{"formula": "rhombohedral GeBi₂STe₃", "sg": "R3m", "xc": "HSE06", "computed smallest direct gap [eV]": 0.454}
{"formula": "CaLa2S4", "sg": "Pnma", "xc": "r²SCAN+rVV10", "electrons per atom (filled shells, La 5d)": 1.8, "electrons per atom (filled shells, La 4f)": 0.2, "band centre from the valence band top (filled shells, La 4f) [eV]": -0.99, "electrons per atom (filled shells, S 3p)": 4.9, "band centre from the valence band top (filled shells, S 3p) [eV]": -1.45}
{"formula": "AgMg2InSe4", "sg": "Cm", "case": "Zn on In's site", "xc": "r²SCAN+rVV10 with HSE06 band edges", "remark": "further charges may be stable", "unpaired electrons (charge 0)": 1, "unpaired electrons (charge -1)": 0.00}
{"formula": "rutile SnO₂", "case": "F(O)–N(O) complex", "xc": "HSE06", "remark": "F_O–N_O(+5) may not be converged; the host may rearrange around F_O–N_O(+5)", "metastable transition level above valence band (+5/+4) [eV]": 0.82, "metastable transition level below conduction band (+5/+4) [eV]": 2.02}
{"formula": "LiPd(10-10) [P-6m2] on MgAl₂O₄(110) [Fd-3m]", "xc": "r²SCAN+rVV10", "remark": "this method failed a lab check: work of separation", "work of separation [J/m²]": 1.46}
{"formula": "triclinic Li₂CaZrCl₈", "sg": "P-1", "xc": "r²SCAN+rVV10", "energy above hull [meV/atom]": 48, "cohesive energy [eV/atom]": 4.11, "density [g/cm³]": 2.38}
{"formula": "rhombohedral Zr₂MnFe₃", "sg": "R-3m", "xc": "r2SCAN", "energy of formation [eV/atom]": -0.19}
{"formula": "tetragonal Ca₄BiS₂Br", "sg": "I4/mmm", "xc": "r2SCAN", "energy of formation [eV/atom]": -1.92}